Calculated properties

Within r²SCAN, FeNi3Rh2 [C2/m] is found to have a total magnetic moment of 7.0 μB per formula unit. Within HSE06+D3, SbSiTe3 [R-3] is found to have a total magnetic moment of 0.00 μB per formula unit. Within r2SCAN+rVV10, TiSeI [P3m1] (remark: the magnetic order is undecided) is found to have a total magnetic moment of 1.00 μB per formula unit. Within r2SCAN+rVV10, β-MgAgSb is found to have a total magnetic moment of 0.00 μB per formula unit. YCu2Te3 (yttrium copper telluride) [C2/m] was studied in r2SCAN+rVV10, where its total magnetic moment equals 0.00 μB per formula unit. Fe2CoPtB4 (iron cobalt platinum boride) [Pm] was studied in WC (remark: another spin order may be lower), where its total magnetic moment equals 0.96 μB per formula unit. MnSc2S2Se2 [P1] was studied in LDA+U (remark: another spin order may be lower), where its total magnetic moment equals 5.00 μB per formula unit. Y4Bi2O9 (yttrium bismuth oxide) [C2/m] was studied in r²SCAN, where its total magnetic moment equals 0.00 μB per formula unit. CdSnN2 [R-3m] was studied in r2SCAN+rVV10, where its total magnetic moment equals 0.00 μB per formula unit. MoSiO4 [Cmmm] was studied in r²SCAN, where its total magnetic moment equals 0.00 μB per formula unit. GdOH [P4/nmm] was studied in TASK (remark: other calculations of this phase find no net moment), where its total magnetic moment equals 7.00 μB per formula unit. Within vdW-DF-C09, the Fe-Pt-Ni compound Fe4PtNi3 [C2/m] (remark: another spin order may be lower) is found to have a total magnetic moment of 12.76 μB per formula unit. Within LDA, Ti2ZrMoS8 (titanium zirconium molybdenum sulfide) [P2/m] is found to have a total magnetic moment of 0.00 μB per formula unit. CuZn2GaS4 (copper zinc gallium sulfide) [I-4] was studied in HSE, where its total magnetic moment equals 0.00 μB per formula unit. PdPS [Pbcn] was studied in r2SCAN+rVV10, where its total magnetic moment equals 0.00 μB per formula unit. the Mn-Al-Sn compound Mn2AlSn2 [Cmce] was studied in GGA-PBE (remark: another spin order may be lower), where its total magnetic moment equals 4.72 μB per formula unit. Within r2SCAN+rVV10, Ga4Ge2As4H5BrCl4 [P3m1] is found to have a total magnetic moment of 0.00 μB per formula unit. Within r2SCAN+U, Ca2NiTa2O8 (calcium nickel tantalum oxide) [C2/c] is found to have a total magnetic moment of 2.00 μB per formula unit. Within r²SCAN, Mg2CuHg3O6 (magnesium copper mercury oxide) [C2/m] (remark: another spin order may be lower) is found to have a total magnetic moment of 1.00 μB per formula unit. Within r²SCAN, Sc2HfS4 [Cmmm] is found to have a total magnetic moment of 0.00 μB per formula unit. ScRh3Ge2 (scandium rhodium germanide) [P-3m1] was studied in r²SCAN, where its total magnetic moment equals 0.00 μB per formula unit. MgHg2MnTe4 [P-4m2] was studied in GGA-PBEsol (remark: another spin order may be lower), where its total magnetic moment equals 4.99 μB per formula unit. LaRhZn [Pnma] was studied in r²SCAN, where its total magnetic moment equals 0.00 μB per formula unit. ErNiSi2 (erbium nickel silicide) [Cmcm] was studied in r2SCAN+rVV10 (remark: 4f moments left out), where its total magnetic moment equals 0.00 μB per formula unit. Within GGA-PBEsol, Ca2FeO3 (calcium iron oxide) [Immm] (remark: not the ground state; doubtful: it relaxed to a cell whose proportions differ from the given one's by over 8%) is found to have a total magnetic moment of 0.00 μB per formula unit. pyrochlore Tm2V2O7 was studied in r2SCAN+U (remark: 4f moments left out), where its total magnetic moment equals 2.00 μB per formula unit. Within r2SCAN+U, RbNpO2(CO3) [Pmn2_1] is found to have a total magnetic moment of 2.0 μB per formula unit. Within r²SCAN, Co8Se3S13 [R3] is found to have a total magnetic moment of 8.00 μB per formula unit. YCoC [P42/mmc] was studied in r2SCAN+rVV10, where its total magnetic moment equals 0.00 μB per formula unit. Within HSE, the Fe-Co-Pt compound FeCo4Pt [P6/mmm] is found to have a total magnetic moment of 11.20 μB per formula unit. Within r²SCAN, TiMn2B4 (titanium manganese boride) [Immm] is found to have a total magnetic moment of 4.60 μB per formula unit. Within GGA-PBEsol, AcPd2Ge2 (actinium palladium germanide) [I4/mmm] is found to have a total magnetic moment of 0.00 μB per formula unit.